{"compound": "Ba₆S₈Zr", "space_group": "Fm3̄m", "method": "r2SCAN meta-GGA", "static relative permittivity": 13.0}
{"compound": "YWN3", "space_group": "Pmc21", "method": "DFT (PBEsol)", "static relative permittivity": 24.9}
{"compound": "AgAlGeSe2S2", "space_group": "C2", "method": "DFT (PBEsol)", "static relative permittivity": 10.2}
{"compound": "wurtzite gallium nitride", "space_group": "P6₃mc", "expt.": "static permittivity 8.9 (wurtzite, 298 K)", "method": "revPBE+D3", "static relative permittivity": 10.4}
{"compound": "Al₃AsP₂", "space_group": "Imm2", "method": "DFT (PBEsol)", "static relative permittivity": 10.9}
{"compound": "Ca₃F₃N", "space_group": "P2₁/m", "method": "DFT (PBEsol)", "static relative permittivity": 11.6}
{"compound": "Br₆CdRbY", "space_group": "P312", "method": "r2SCAN meta-GGA", "static relative permittivity": 6.7}
{"compound": "O₁₀Sn₄Ti", "space_group": "P1̄", "method": "r2SCAN meta-GGA", "static relative permittivity": 17.7}